Ba3Ir4Ge4 [I-43m, #217] was studied in r²SCAN, where its interband ε2 (0.5 eV) equals 40, its interband ε2 (0.75 eV) equals 21, its interband ε2 (1 eV) equals 9.9, its interband ε2 (1.25 eV) equals 19, its interband ε2 (1.5 eV) equals 17 and its interband ε2 (2 eV) equals 14.

Within r²SCAN, Sc2FeRh4AlB2 [Pmc21, #26] is found to have a shear modulus of 98 GPa and a Young's modulus of 250 GPa.

Ag2(O2)F3 [P-1, #2] was studied in HSE, where its calculated band gap equals 0.33 eV.

SrYMg4Pt2 [Amm2, #38] (+2% uniaxial strain along [100]) was studied in GGA-PBEsol, where its calculated band gap equals 0.00 eV.